First-principles data

PBEsol+DMFT run on intermetallic Pd5Ni [#123] finished: electronic heat capacity coefficient γ = 49.542 mJ/(mol K²)
PBEsol+DMFT run on SrPdFeP2 [F222] finished: electronic heat capacity coefficient γ = 48.940 mJ/(mol K²)